DFT results

| formula | symmetry | theory | remark | result |
|---|---|---|---|---|
| YFe3 | R-3m | DFT (r2SCAN) | metallic, and in good metals electrons carry most of the heat | Pugh's ratio B/G 1.98; longitudinal sound velocity 5.21 km s⁻¹; shear wave velocity 2.86 km s⁻¹; mean sound velocity v_m 3.19 km s⁻¹; Θ_D 379 K; minimum lattice thermal conductivity κ_min 0.97 W m-1 K-1 |
| a-In0.85Si0.08Mg0.07O1.5 | - | r2SCAN+rVV10 | a learned potential made the glass; this method failed its lab check; its conductivities tend to be low | Allen–Feldman thermal conductivity κ_AF at 300 K 0.742 W m-1 K-1; thermal diffusivity at 300 K 0.306 mm²/s |
| monoclinic V3Ir7 | C2/m | DFT (r2SCAN) | - | worst-axis ρ_0λ 15.6 ×10⁻¹⁶ Ω m² |
| ErCo(CN)6 | P63/mmc | DFT (r2SCAN) | - | modulus of rigidity 16.6 GPa; elastic modulus 45.6 GPa; Poisson's ratio 0.37; crystal density 2.09 g/cc; bulk modulus B 57.1 GPa; universal anisotropy index A^U 4.8 |